Calculated properties

DFT-LDA gives Ni3Co3MoW (P3m1, no. 156) (2 + 2 superlattice) a DOS within ~0.4 eV of E_F of 0.974 states/eV per atom.
r2SCAN meta-GGA predicts that MoIrO5 (Pmma, no. 51) (+2.4% shear strain between [001] and [010]) has a DOS within ~0.4 eV of E_F of 0.345 states/eV per atom, an elastic strain energy of 1.314 meV per atom and a shear stress τ of 1.572 GPa.